DFT results

Calculations on simple cubic Si with GFN1-xTB (tight binding) yield a conventional cell volume of 17.38 Å³ and a number of atoms in the cell of 1. Calculations on GaTaZr in Imma with HSE yield a unit cell volume of 225.6 Å³ and a number of formula units Z of 4. Calculations on K<sub>6</sub>CSe in P-6m2 with GGA-PBEsol yield a unit cell volume of 276.0 Å³ and a number of atoms in the cell of 8. Calculations on GaPt<sub>2</sub>Sc in Fm-3m with r²SCAN yield a cell volume V of 258.4 Å³ and a number of formula units Z of 4.